compound	symmetry	functional	remark	E_a(N2(g) dissociative adsorption, RPBE) [eV]	dissociation barrier of adsorbed N2 (RPBE) [eV]	E_TS for N2 dissociation in RPBE [eV]
(210) beta-iron monoboride surface	Pnma	RPBE	on (210), next to B and Fe	1.79	1.96	1.79